Simulation summary

Q: What does r2SCAN meta-GGA give for Ca3Ni7Al2 (space group R-3m)?
A: The shear modulus is 50.2 GPa, the Young's modulus is 130 GPa, the Poisson ratio is 0.29, the density is 5.40 g/cm³, the hydrostatic bulk modulus is 102 GPa and the universal anisotropy index is 0.26.

Q: What does r2SCAN meta-GGA give for strontium hafnium sulfide (SrHfS3) (space group C2/m)?
A: The shear modulus is 29.3 GPa, the Young's modulus is 72.9 GPa, the Poisson ratio is 0.24, the density is 4.93 g/cm³, the hydrostatic bulk modulus is 40.5 GPa and the universal anisotropy index is 1.7.